Calculated properties

Calculations on CaV$_2$O$_6$ (space group C2/m) with AM05 yield a cell volume V (18 atoms) of 255.3 Å³. With PBE+U, we obtain for gamma-NaFeO$_2$ a cell volume V of 232.0 Å³ and a number of atoms in the cell of 16. Calculations on CuGaAl (space group F$\bar{4}$3m) with MACE-MPA-0 (machine-learned potential) yield a volume of the conventional unit cell (Z = 4) of 195.5 Å³. Calculations on WC-type MoP with DFT-HSE06 yield a unit cell volume (2 atoms) of 28.15 Å³. Calculations on Sc2NiGa (space group P4/mmm) with r2SCAN+rVV10 yield a unit cell volume (4 atoms) of 67.87 Å³. With DFT-r2SCAN, we obtain for ordered Ba$_{0.75}$Sr$_{0.25}$O (space group I4/mmm) a unit cell volume (16 atoms) of 324.6 Å³. With PET-OMat-S+D3(BJ) (machine-learned potential), we obtain for GaAl2As2Sb (space group P3m1) a unit cell volume (Z = 1) of 149.3 Å³. Calculations on LaNiSi (space group P4/nmm) with r2SCAN+rVV10 yield a conventional cell volume (6 atoms) of 118.9 Å³. With PET-MAD-S 1.6 (machine-learned potential), we obtain for In$_3$GaS$_4$ (space group Cmmm) a volume of the conventional unit cell of 350.3 Å³ and a number of formula units Z of 2. With DFT (LDA), we obtain for ordered CdTe$_{0.5}$S$_{0.5}$ (space group Cm) a unit-cell volume (24 atoms) of 686.5 Å³. Calculations on Zn$_3$AlAs$_3$ (space group P$\bar{4}$m2) with r2SCAN+rVV10 yield a volume of the conventional unit cell of 1164 Å³, a number of atoms in the cell of 56 and a volume per atom of 20.79 Å³. With MACE-MPA-0 (machine-learned potential), we obtain for Co2PtNi3 (space group P3m1) a conventional cell volume of 72.49 Å³ and a number of formula units Z of 1. Calculations on Pt$_2$Ni$_2$GeSi$_3$ (space group Pm) with DFT-PBE yield a cell volume V of 113.0 Å³ and a number of formula units Z of 1. With DFT-PBE, we obtain for Te-I a cell volume V (3 atoms) of 103.8 Å³. With PET-OMat-S (machine-learned potential), we obtain for K$_3$VO$_4$ (space group I$\bar{4}$2m) a unit cell volume of 336.2 Å³ and a number of formula units Z of 2. Calculations on Ag3AsO4 (space group P-43n) with DFT-PBEsol yield a cell volume V of 227.5 Å³ and a number of atoms in the cell of 16.